DFT-r2SCAN predicts that Zr(Si)–P(Si) in alpha-quartz silica has an E_b for (P(Si)–Zr(Si))^{•} from P(Si)^{•} + Zr(Si)^{×} (energy released on pairing) of 0.40 eV.
r2SCAN with HSE06 band edges gives interstitial Cu in NaBH4 [P42/nmc] (remark: further charges may be stable) a 300 K emission peak width (FWHM) for capture of a VBM hole by the -1 charge state of 0.78 eV.
MS1 predicts that BaMg2Cu2 [I4/mmm] has a DOS within ~0.2 eV of E_F of 0.525 states/eV per atom.
DFT-HSE06 gives p-type conduction in NaSmSe2 [R-3m] a (PF/τ)_max (300 K) of 17 ×10¹⁰ W/(m K² s), a (PF/τ)_max (600 K) of 40 ×10¹⁰ W/(m K² s) and a (PF/τ)_max (900 K) of 64 ×10¹⁰ W/(m K² s).
DFT-r2SCAN predicts that filled skutterudite CeFe4P12 has a largest phonon frequency in the Brillouin zone of 456 cm⁻¹, a highest long-wavelength LO phonon frequency ω_LO of 442 cm⁻¹, a centroid of the phonon DOS of 314 cm⁻¹, a Θ_D from the first moment of the phonon DOS of 603 K, a largest phonon band gap of 0 cm⁻¹ and a vibrational zero-point energy of 58.4 meV/atom.
DFT-r2SCAN gives Y4NiPd3 [Pm] a 44 component of the elastic stiffness tensor in Voigt notation of 33.5 GPa, a 55 component of the elastic stiffness tensor in Voigt notation of 27.8 GPa, a 66 component of the elastic stiffness tensor in Voigt notation of 37.9 GPa, a 15 component of the elastic stiffness tensor in Voigt notation of -1.8 GPa, a 25 component of the elastic stiffness tensor in Voigt notation of 0.7 GPa and a 35 component of the elastic stiffness tensor in Voigt notation of -1.1 GPa.
DFT-r2SCAN predicts that W7B3 amorphous alloy (remark: a learned potential made the glass; this method failed its lab check) has a thermal conductivity at 300 K of 5.17 W/(m·K), a κ_el(300 K) of 4.60 W/(m·K) and a lattice component of the thermal conductivity at 300 K of 0.57 W/(m·K).
MACE-MPA-0 (machine-learned potential) gives TiAgAu [I4mm] a softest optical mode frequency at q = 0 (negative if unstable) of 130.0 cm⁻¹.